Calculations on Zr3Ni8Al (R3m, rhombohedral) with r2SCAN yield an energy above hull of 57 meV/atom, a cohesive energy of 5.27 eV/atom, a states at Fermi level of 0.70 per eV per atom, an unenhanced Sommerfeld coefficient of 19.8 mJ/(mol K²) and a density of 8.02 g/cm³. With PBEsol+DMFT, we obtain for beta1-divanadium hydride (V2H) an electronic heat capacity coefficient γ of 6.699 mJ/(mol K²). Measurements on VH0.5 (alloy) find a Sommerfeld coefficient of 4.54 mJ/(mol K²). With r2SCAN+DMFT at 600 K with a fixed double counting, we obtain for CoRh2 (P63/mmc, hexagonal) a magnetic ions' share of the states at the poorer edge of the gap by DMFT, taken as 0 if there is no gap or a wide band sets it of 0.00 % and an electronic heat capacity coefficient by DMFT of 26.4 mJ/(mol K²). Calculations on WPt12Zn3 (P4/mmm) with r2SCAN yield an energy above hull of 3 meV/atom, a cohesive energy of 5.40 eV/atom, a states at Fermi level of 0.79 per eV per atom, an unenhanced Sommerfeld coefficient of 29.8 mJ/(mol K²), a density of 18.94 g/cm³ and a formation energy with spin-orbit coupling of -0.340 eV/atom. Calculations on Sc3ZnGa (Cmcm, orthorhombic) with r2SCAN yield an energy above hull of 48 meV/atom, a cohesive energy of 3.72 eV/atom, a states at Fermi level of 0.58 per eV per atom, an unenhanced Sommerfeld coefficient of 6.85 mJ/(mol K²) and a density of 4.52 g/cm³. With PET-OMAD-S (machine-learned potential), we obtain for α-aluminum fluoride (AlF3) (R-3c, rhombohedral) a mean linear thermal expansion coefficient at 300 K of 22.88 10⁻⁶/K, a thermal expansion coefficient across the c axis at 300 K of 32.89 10⁻⁶/K, a thermal expansion coefficient along the c axis at 300 K of 2.853 10⁻⁶/K, a mean Grüneisen parameter at 300 K of 0.742, a heat capacity at constant pressure at 300 K of 76.64 J/(mol K) and an entropy at 298.15 K of 70.20 J/(mol K). In the lab, it shows a heat capacity of 75.122 J/(mol K) (298.15 K) and a standard entropy of 66.4 J/(mol K) (hexagonal, 298 K). Calculations on TiPd2 (I4/mmm, tetragonal) (pressure: 20 GPa) with PBEsol+DMFT yield an electronic heat capacity coefficient γ of 4.587 mJ/(mol K²). Calculations on Cu10Sn3 with Pb on 1 of 6 Sn sites with r2SCAN yield a volume change on forming from the elements of -8.38 %, a heat of formation of 0.0366 eV/atom and an energy above competing phases of 0.0565 eV/atom. With r2SCAN, harmonic, we obtain for rocksaline MgMoN2 a ratio of the lowest phonon gap's upper edge to its lower (1 if there is no gap) by r2SCAN of 1.11, a zero-point energy by r2SCAN of 84.8 meV per atom and a vibrational entropy at 298 K by r2SCAN of 48.8 J/(mol K). With r2SCAN, harmonic, at constant volume, we obtain for aluminum arsenide (AlAs) a harmonic heat capacity at 298 K by r2SCAN of 43.8 J/(mol K). Experimentally, it has a heat capacity of 46 J/(mol K) (single crystal). Calculations on Nb2V2B3 (C2/m, monoclinic) with PBEsol+DMFT yield an electronic heat capacity coefficient γ of 9.296 mJ/(mol K²). Calculations on ZrNi9Sn2 (P4/mmm, tetragonal) with r2SCAN yield an energy above hull of 12 meV/atom, a cohesive energy of 4.74 eV/atom, a states at Fermi level of 0.32 per eV per atom, an unenhanced Sommerfeld coefficient of 8.9 mJ/(mol K²), a density of 9.39 g/cm³ and a formation energy with spin-orbit coupling of -0.228 eV/atom.